Simulation summary

According to r²SCAN, the (0001) CaYHf<sub>8</sub>C<sub>3</sub>N<sub>7</sub> surface in R3m (remark: on the second side of (0001), N next to Ca, H to N) has a r2SCAN energy of NH<sub>3</sub> fragments coadsorbed on neighboring sites of -1.60 eV. At the GGA-PBEsol level, TaCo<sub>4</sub>Cu in F-43m shows an atomic volume of 11 Å³/atom. According to r²SCAN, HfNi4Zn8 in I4/mmm has a Hf 5d orbital occupancy per atom of 3.6, a normalized first moment of the occupied Hf 5d projected density of states about E<sub>F</sub> of -2.35 eV, a Ni 3d orbital occupancy per atom of 9.0, a normalized first moment of the occupied Ni 3d projected density of states about E<sub>F</sub> of -1.87 eV, a Zn 3d orbital occupancy per atom of 10 and a normalized first moment of the occupied Zn 3d projected density of states about E<sub>F</sub> of -7.46 eV. According to r2SCAN+U, CsNpCl<sub>6</sub> in R-3m has a modulus of the Np atomic spin moment with SO coupling of 2.04 μB. According to PBE+U, spinel ZnFe2O4 in Fd-3m has a local spin moment on Fe of 3.92 μB and a local spin moment on O of 0.09 μB. In experiments on ZnFe2O4 (Fd-3m), the ordered moment is 4 μB (spinel, for Fe, extrapolated to 0 K). At the r²SCAN level, Li<sub>2</sub>Pd<sub>2</sub>Cd<sub>2</sub>InSn in P-4m2 shows a theoretical band-gap energy of 0.0 eV. At the r2SCAN+rVV10 level, Se-S-Sb glass (34 at.% S and 5 at.% Sb, balance Se) (remark: a learned potential made the glass; this method failed its lab check; its conductivities tend to be low) shows an Allen–Feldman thermal conductivity κ<sub>AF</sub> at T = 600 K of 0.131 W/m-K. According to LDA, Na<sub>3</sub>SeF in Pm-3m has an enthalpy of formation of -1.8 eV per atom. According to r2SCAN+U+rVV10, BiCu<sub>3</sub>O<sub>2</sub>(SeO<sub>3</sub>)<sub>2</sub>I in Pmmn has an absolute difference between majority- and minority-spin VBM energies of 0.03 eV and a spin splitting between the conduction band edges of 1.95 eV. According to r²SCAN, Mg5AuIn in P4/mmm has a K<sub>0</sub> of 53 GPa. At the r²SCAN level, Zn<sub>Bi</sub>[0] (site 1 of 2) in Sr<sub>8</sub>ZnBi<sub>5</sub> in I-4 (28-atom cell) shows a density of electronic states g(E) within roughly 0.4 eV on either side of the Fermi level of 0.583 states/eV per atom. At the r2SCAN+rVV10 level, K2Na2HgSb2 in R-3m shows an average K Bader charge of 0.74 e, an average Na Bader charge of 0.81 e, an average Hg Bader charge of -0.45 e and an average Sb Bader charge of -1.33 e. According to r2SCAN+U, h-MnScO<sub>3</sub> has a thermal pressure slope ∂P<sub>th</sub>/∂T along a at 300 K of 3.9 MPa/K, a ∂P<sub>b</sub>/∂T at constant strain at 300 K of 3.9 MPa/K and a temperature derivative of thermal pressure in the c direction at 300 K of 4.2 MPa/K. According to r²SCAN, Ba<sub>3</sub>PdAu<sub>3</sub> in Imm2 has an average imaginary part of the interband relative permittivity (800–2500 nm) of 20. At the r²SCAN level, NiPd<sub>2</sub>Sb<sub>6</sub> in P-31m shows an orbital-resolved DOS at E<sub>F</sub> for Ni 3d (eV⁻¹ per Ni atom) of 0.42, an orbital-resolved DOS at E<sub>F</sub> for Pd 4d (eV⁻¹ per Pd atom) of 0.19, an orbital-resolved DOS at E<sub>F</sub> for Sb 5s (eV⁻¹ per Sb atom) of 0.055 and an orbital-resolved DOS at E<sub>F</sub> for Sb 5p (eV⁻¹ per Sb atom) of 0.34. At the r²SCAN level, Cu4InGe in F-43m shows a V<sub>zz</sub> at the Cu nucleus of -6.65 ×10²¹ V/m², a η<sub>Q</sub>(Cu) of 0.00, a Cu quadrupolar coupling magnitude of 35.4 MHz, a highest zero-field quadrupole resonance frequency of the Cu nuclei of 17.7 MHz, a V<sub>zz</sub> at the In nucleus of 0.00 ×10²¹ V/m² and a V<sub>zz</sub> at the Ge nucleus of 0.00 ×10²¹ V/m². According to r²SCAN, MgAl<sub>6</sub>O<sub>10</sub> in Cm has an elastic tensor component C<sub>46</sub> of -45.5 GPa. At the r²SCAN level, CeIrPtSi2 in P4/nmm shows a density of states at the Fermi level of 0.44 per eV per atom. According to r2SCAN shifted to the HSE06 gap, HgPu(PO4)2 in C2/m has a n<sub>∞</sub> of 1.74, an ion-clamped dielectric constant of 3.01, a refractive index n (λ = 589 nm) of 1.77, an optical birefringence (λ → ∞) of 0.075, a double refraction for 589 nm light of 0.088 and an Abbe number of 31. At the r²SCAN level, Mg6CdAl in P4/mmm (on the lattice of Mg6InAl) shows a theoretical band-gap energy of 0.0 eV. According to r2SCAN+U+rVV10 shifted to the HSE06 gap, KMgVBr<sub>6</sub> in C2/c has a theoretical absorption onset relative to the band gap of 0.07 eV, an optical absorption edge at 10 μm⁻¹ (direct transitions only) of 4.57 eV, an α at 589 nm (direct transitions only) of 0.00 per μm and a theoretical maximum power conversion efficiency of a 0.5 μm thick solar cell from direct absorption of 6.7 %. According to r²SCAN, Tb2Ru3Ge5 in Ibam has an interband imaginary permittivity ε″ at 3 eV of 15 and an interband imaginary permittivity ε″ at 5 eV of 12. According to MS0, Ga2Al2N3P in Cmm2 has an enthalpy of formation of -0.7 eV per atom. At the r2SCAN+rVV10 level, the (100) surface of Li2SrGeTe4 in I-42m (remark: about 1.1 eV less on a face of like energy) shows a surface χ (semilocal DFT) of 5.32 eV and a surface ionization potential (semilocal DFT) of 5.51 eV. At the r2SCAN+rVV10 level, Cs3LuAs2 (cesium lutetium arsenide) in Ibam shows an energy separation between the two highest valence bands of 0.22 eV. According to GGA-PBEsol, TiNbNi2Zn2 in P-3m1 (+2% uniaxial strain along [1-100], other dimensions held) has a density of electronic states g(E) within roughly 0.2 eV on either side of the Fermi level of 0.446 states/eV per atom, a strain energy per atom of 4.711 meV/atom and a uniaxial stress σ (positive in tension) of 5.641 GPa. At the SevenNet-0 (machine-learned potential) level, Al<sub>5</sub>P<sub>2</sub>As<sub>3</sub> in C2 shows a K<sub>0</sub> of 81 GPa. According to r2SCAN+U+rVV10 and HSE06, MoOCl<sub>3</sub> in P2<sub>1</sub>/c has an ε(0) of 5. At the r²SCAN level, LaPt<sub>5</sub>Sn<sub>2</sub> in Immm shows a density of states at the Fermi level of 0.62 per eV per atom. According to r²SCAN, La2GeS5 in P21/c has an average phonon frequency of the La atoms of 103 cm^-1, an average phonon frequency of the Ge atoms of 212 cm^-1 and an average phonon frequency of the S atoms of 228 cm^-1. According to r²SCAN, Pd<sub>8</sub>Cu<sub>2</sub>Ge in C2/m has an enthalpy of formation of -0.2 eV per atom. At the r²SCAN level, BiRuTe in P2<sub>1</sub>/c shows a crystal density of 10.26 g/cm^3, a decomposition energy ΔE<sub>d</sub> (compound minus competing phases) of -20 meV/atom and an atomisation energy per atom of 3.84 eV per atom.